Calculated properties

## YCoC in #123
DFT-r2SCAN results
electric field gradient Vzz at C: -2.74 ×10²¹ V/m²
EFG asymmetry parameter η at the C site: 0.00

## Co7Ir in #139
DFT-r2SCAN results
formation energy from the elements: -0.01 eV/atom

## Ca2MgRuO6 in #14, (010) slab, O termination above O
DFT-r2SCAN results
perpendicular relaxation of the outermost oxygen atoms away from the slab's central plane: -0.19 Å

## VO in #59
DFT-HSE06 results
K_HSE06: 181 GPa
shear modulus (HSE06): 104.2 GPa
Young's modulus E from the HSE06 hybrid functional: 262 GPa

## Sr4Ga2O7 in #14
r²SCAN shifted to the HSE06 gap results
n(589 nm) at 33° from the a axis: 1.82
refractive index n for 589 nm light polarised at 41° to the c axis: 1.82
refractive index along the b axis at 589 nm: 1.83

## KNaLiAu3P2 in #160
SCAN0 results
remark: doubtful
calculated bandgap: 1.33 eV

## Ca2Pd4Ge3Bi in #115
DFT-r2SCAN results
interband imaginary permittivity ε″ at 3 eV: 5.5
interband imaginary permittivity ε″ at 5 eV: 7.1

## Ga3Al5 in #69
DFT-r2SCAN results
L* (CIELAB colour): 97
redness (a*): 0.00
CIELAB b*: -1
metric chroma C*ab: 1

## TlCuVCl5 in #15
r²SCAN+U+rVV10 results
E above hull: 31 meV/atom
calculated density: 4.33 g/cm3
ΔEf with SOC: -1.152 eV/atom

## Ir(SO4)2 in #12
DFT-HSE06 results
magnitude of the largest Ir magnetic moment within atomic spheres: 0.51 Bohr magnetons

## Co2Ni8Ge in #12
r²SCAN with spin–orbit coupling results
m_orb(Co) for M ∥ b: 0.071 Bohr magnetons

## ScSnO2 in #166
DFT-r2SCAN results
calculated bandgap: 0.00 eV

## B2 CoAl in #221, (111) slab, Co termination above Al and, on the other side, Al termination above Co
DFT-r2SCAN results
average surface formation energy: 2.85 J m-2
half the trace of the mean surface stress tensor (tensile positive): 1.3 N/m

## AsSeS in #12, (51-1) slab
r²SCAN+rVV10 results
specific surface energy: 0.25 J m-2

## Pb2(BO3)Br in #150
DFT-r2SCAN results
constant-volume specific heat (Cv, 298 K): 0.241 J/(g K)

## SrAs in P-62m, at 600 K
r²SCAN+rVV10 results
wavenumber below which modes carry 50% of the heat in a polycrystal with 100 nm grains: 66 cm⁻¹
wavenumber below which modes carry 90% of the heat in a polycrystal with 100 nm grains: 122 cm⁻¹

## K2CdZnF6 in Fm-3m
DFT-HSE06 results
lowest optical phonon frequency at Γ (imaginary shown as negative): -67.72 cm⁻¹

## HfZrSi in Ima2
DFT-r2SCAN results
mean imaginary part of the interband dielectric function from 800 to 2500 nm: 29

## HgZnO2 in #166, (10-10) slab, 4.6 Å thick
DFT (LDA) results
electron work function: 4.53 eV

## orthorhombic CaBr2(010) on a tetragonal Ba3SiO5(110) substrate
r²SCAN+rVV10 with HSE06 band edges results
valence band step from Ba3SiO5 to CaBr2: -1.25 eV
conduction band step from Ba3SiO5 to CaBr2: -0.31 eV

## LaWN3 in #26
DFT-r2SCAN results
E(VB) − E(VB−1): 0.27 eV

## AgCrTe2 in R-3m
PET-OMat-S (machine-learned potential) results
formation energy from the elements: -0.13 eV/atom

## PdV3S6 in P-1
DFT-r2SCAN results
ρλ product along the least favorable axis: 109 ×10⁻¹⁶ Ω m²

## ErBi2O4Cl in #123
r²SCAN with spin–orbit coupling results
undoped thermopower S at 900 K with relaxation time inversely proportional to the DOS: -968 uV/K

## Li2HgPdF8 in #65
DFT-HSE06 results
calculated bandgap: 3.21 eV

## Li2In2SiS6 in #9
DFT-r2SCAN results
ion-clamped dielectric constant (r²SCAN): 4.79

## ScTe2 in P-3m1, temperature: 300, mass of: Sc, mass: 200.0
Boltzmann equation in r²SCAN+rVV10, with Sc's mass set to 200 results
average phonon linewidth-to-frequency ratio at room temperature from the r2SCAN Boltzmann transport equation with the mass of one element modified: 1.31 %
coherence fraction κC/(κP + κC) at room temperature from r2SCAN BTE calculations with one element's mass modified: 0.73 %
Γ_4ph/Γ_total of heat-carrying phonons at room temperature (r2SCAN, BTE, mass of one element changed): 7.1 %
mean free path above which phonons carry half of the heat at room temperature (Boltzmann transport equation, r²SCAN, altered mass for one element): 36.5 nm

## Y3Ru3InGa8 in #221
DFT-r2SCAN results
D(EF): 0.34 per eV per atom

## K2GeO3 in #36
DFT-r2SCAN results
E(VB) − E(VB−1): 0.00 eV

## hexagonal WS2(0001)/trigonal BaMg2As2(10-11) interface
r²SCAN+rVV10 results
work of separation W_sep: 0.41 J m-2
minimum distance across the interface d_min: 2.77 Å
interface dipole: 0.42 eV

## Hf4Nb2Al3C3 in #15
DFT-r2SCAN results
average net Bader charge per Hf atom: 1.56 e
average net Bader charge per Nb atom: 1.10 e
average net Bader charge per Al atom: -0.72 e
average net Bader charge per C atom: -2.09 e

## Mg2Au4AlSn in R-3m
DFT-r2SCAN results
real dielectric function ε1(633 nm): -26
absorptive part ε2 of the complex permittivity for 633 nm light: 23